First-principles data

formula	space group	theory	remark	result
SrMg2PtPb	Fmm2	HSE03	-	unit-cell volume 509.9 Å³; number of atoms in the cell 20
cubic Si₃Sn	#221	TPSS	-	volume of the conventional unit cell 71.79 Å³; number of atoms in the cell 4
SrScZn2Ga2	P-3m1	r²SCAN	-	unit cell volume (6 atoms) 125.2 Å³
monoclinic Cs₃GeTe₃	#15	r2SCAN+rVV10	-	cell volume V (Z = 8) 2438 Å³
trigonal Zn₃S₂Se	#156	PBE+D3	-	unit cell volume (Z = 1) 124.1 Å³
monoclinic Ga₃AlO₆	#8	MACE-MPA-0 (machine-learned potential)	-	unit cell volume 213.2 Å³; number of formula units Z 2
orthorhombic LaMgCo	#63	r²SCAN	-	conventional cell volume 292.7 Å³; number of formula units Z 4
Ta4Cu2Ni	Cmmm	HSE	-	unit cell volume 210.9 Å³; number of atoms in the cell 14; volume per atom 15.06 Å³
orthorhombic ZrWO₄	#44	r²SCAN	-	volume of the unit cell (48 atoms) 578.4 Å³
hexagonal YPd₂Al₃	#191	r²SCAN	-	unit cell volume (6 atoms) 104.7 Å³; volume per atom 17.45 Å³
Zn4SnSiO8	F-43m	r²SCAN	-	cell volume V 598.2 Å³; number of formula units Z 4; volume per atom 10.68 Å³
rhombohedral YFe₃	#166	GGA-PBEsol	-	conventional cell volume (hexagonal axes) 511.0 Å³; number of atoms in the cell 36
rock-salt BaS	Fm-3m	r2SCANh	-	unit cell volume 265.3 Å³; number of atoms in the cell 8
tetragonal WMn₂Al₂Si₄	#139	r²SCAN	-	cell volume (Z = 2) 225.4 Å³
monoclinic TcO₃F	#14	r2SCAN+rVV10	-	conventional cell volume 255.2 Å³; number of formula units Z 4
AgMn2FeSe4	I-4	r²SCAN	-	volume of the unit cell (16 atoms) 390.4 Å³; volume per atom 24.40 Å³
monoclinic Cs₄K₂Ni₂O₅	#12	PBE+U	-	volume of the conventional unit cell 611.8 Å³; number of formula units Z 2
tetragonal InYAl₂N₄	#111	PET-OMat-S (machine-learned potential)	-	conventional cell volume (Z = 1) 109.2 Å³
orthorhombic BaCr₂O₅	#59	GGA-PBEsol	-	volume of the unit cell 220.1 Å³; number of formula units Z 2
monoclinic YLuTa₂O₈	#5	MACE-MPA-0 (machine-learned potential)	-	volume of the conventional unit cell (24 atoms) 295.8 Å³
Zn(HSeO3)2·2H2O	P21/c	r2SCAN+rVV10	-	unit cell volume (Z = 2) 345.8 Å³
LaBi3	Pm-3m	PET-MAD-S 1.6 (machine-learned potential)	-	conventional cell volume 124.0 Å³; number of atoms in the cell 4
rhombohedral CdCl₂	#166	HSE06+D3(BJ)	-	cell volume (hexagonal axes) 437.6 Å³; number of atoms in the cell 18; volume per atom 24.31 Å³
monoclinic BaCF	#12	r²SCAN	-	unit cell volume 257.3 Å³; number of formula units Z 4
tetragonal NbCo₄Al₅	#123	BEEF-vdW	-	cell volume V (10 atoms) 126.5 Å³; volume per atom 12.65 Å³
HfTiC2	P-6m2	MACE-MPA-0 (machine-learned potential)	doubtful: it relaxed to a cell whose proportions differ from the given one's by over 8%	unit cell volume 46.03 Å³; number of formula units Z 1
rhombohedral AuAlS₂	#166	r2SCAN+rVV10	-	unit cell volume (hexagonal axes, Z = 3) 229.4 Å³
trigonal Al₆AsSb₅	#156	PET-OMAD-S (machine-learned potential)	-	unit cell volume 336.6 Å³; number of atoms in the cell 12; volume per atom 28.05 Å³
monoclinic ZrTi₂O₆	#5	rigid-ion Morse (force field)	doubtful	volume of the conventional unit cell (18 atoms) 392.1 Å³
rhombohedral C₄Cl₃CoO₄Pb	#146	vdW-DF-C09	-	unit cell volume (hexagonal axes) 707.0 Å³; number of atoms in the cell 39
Au2In	P63/mmc	GGA-PBE	-	unit cell volume 117.8 Å³; number of atoms in the cell 6
VFeCoRu	Pmmm	r²SCAN	-	unit cell volume 50.28 Å³; number of formula units Z 1